a-Hf33.33O66.67, Na-for-Hf substitution by HSE06 hybrid DFT (remark: this method missed its lab check; a learned potential made the glass; only 2 of 6 sites gave a value) -> standard deviation over sites of the vertical level above valence band (charge -3 to -2) 0.04 eV
a-La20Al20O60, C-for-Al substitution by HSE06 hybrid DFT (remark: this method missed its lab check; a learned potential made the glass; only 2 of 6 sites gave a value) -> standard deviation over sites of the vertical level above valence band (charge 0 to -1) 0.04 eV
a-Si36.36N18.18O45.45, O-site vacancy by HSE06 hybrid DFT (remark: this method missed its lab check in oxides; a learned potential made the glass; HSE06 spreads holes too much in silica; only 2 of 6 sites gave a value) -> standard deviation over sites of the vertical level above valence band (charge 0 to +1) 0.38 eV
amorphous La2Hf2O7, electrons trapped by the film itself by HSE06 hybrid DFT (remark: this method missed its lab check; a learned potential made the glass) -> standard deviation over sites of the vertical level above valence band (charge -1 to 0) 0.20 eV, standard deviation over sites of the vertical level above valence band (charge -2 to -1) 0.24 eV
a-Si42.86N57.14, Ce-for-Si substitution by HSE06 hybrid DFT (remark: this method missed its lab check in oxides; a learned potential made the glass) -> standard deviation over sites of the vertical level above valence band (charge 0 to -1) 0.46 eV, standard deviation over sites of the vertical level above valence band (charge -1 to 0) 0.75 eV
a-Ti33.33O66.67, Os-for-Ti substitution by HSE06 hybrid DFT (remark: this method missed its lab check; a learned potential made the glass) -> standard deviation over sites of the vertical level above valence band (charge +2 to +1) 0.27 eV, standard deviation over sites of the vertical level above valence band (charge +1 to +2) 0.20 eV, standard deviation over sites of the vertical level above valence band (charge +1 to 0) 0.07 eV, standard deviation over sites of the vertical level above valence band (charge 0 to +1) 0.20 eV, standard deviation over sites of the vertical level above valence band (charge 0 to -1) 0.07 eV, standard deviation over sites of the vertical level above valence band (charge -1 to 0) 0.16 eV
amorphous ZrSiO4, As on Si's site by HSE06 hybrid DFT (remark: this method missed its lab check; a learned potential made the glass) -> standard deviation over sites of the vertical level above valence band (charge 0 to +1) 0.34 eV, standard deviation over sites of the vertical level above valence band (charge 0 to -1) 0.36 eV, standard deviation over sites of the vertical level above valence band (charge -1 to 0) 0.31 eV